DFT results

Crystal  Space group  Theory  Gap slope with pressure [meV/GPa]  Calculated gap slope with log volume [eV]  Calculated least direct gap slope with log volume [eV]  Hydrostatic bulk modulus [GPa]
KSeH  R3m  r2SCAN+rVV10  118  -1.79  -1.79  15.2